DFT results

Crystal & Space group & Theory & Remark & Result \\
\hline
ScCoSn & P63/mmc & r2SCAN meta-GGA & - & maximum magnetic moment on an individual atom 1.28 μB; saturation magnetic polarisation J_s 0.00 T; absolute DOS spin polarization at E_F 0.0 % \\
GdPd2Ga & Pnma & r2SCAN meta-GGA & the magnetic order is undecided & maximum magnetic moment on an individual atom 7.10 μB; saturation magnetic polarisation J_s 1.16 T; absolute DOS spin polarization at E_F 3 %; ferromagnetic stabilization energy relative to the lowest competing magnetic order 4 meV per magnetic atom \\
Fe4BeB & P4/mcc & r2SCAN meta-GGA & - & maximum magnetic moment on an individual atom 2.56 μB; saturation magnetic polarisation J_s 1.93 T; absolute DOS spin polarization at E_F 28 %; ferromagnetic stabilization energy relative to the lowest competing magnetic order 186 meV per magnetic atom \\
BaLaCu4O8 & Pmmm & r2SCAN meta-GGA & the magnetic order is undecided & maximum magnetic moment on an individual atom 0.33 μB; saturation magnetic polarisation J_s 0.06 T; absolute DOS spin polarization at E_F 95 %; ferromagnetic stabilization energy relative to the lowest competing magnetic order 1 meV per magnetic atom \\